Al1 Ge1 Sc1 (No. 63) by r2SCAN → M_tot per f.u. 0.00 μ_B
CsBa2Cr2F11 (I4/mmm) by r²SCAN+U → total magnetic moment per formula unit 0.00 μB
Ba3 Ge2 Se1 Si2 (No. 108) by r2SCAN → magnetic moment per formula unit 0.00 μB
Co1 Fe2 S6 (No. 4) by r²SCAN+rVV10 → net moment per formula unit 1.00 μB
O13 Ti8 (No. 148) by r²SCAN+U+rVV10 → net magnetic moment 0.00 μB per formula unit
Cd4 Cu8 Se8 Sn3 Ta1 Te8 (No. 44) by r²SCAN+rVV10 → total spin moment 0.00 μB/formula unit
K3 Nb2 S11 (No. 15) by r²SCAN+rVV10 → magnetic moment 0.00 μB per formula unit
As1 Ga3 Te3 (No. 8) by r²SCAN+rVV10 → magnetic moment per formula unit 0.00 μB